Simulation summary

Formula & Symmetry & Functional & Average volume per atom [Å3/atom] \\
\hline
MoFe4Al3 & P4/mmm & r2SCAN & 12.8 \\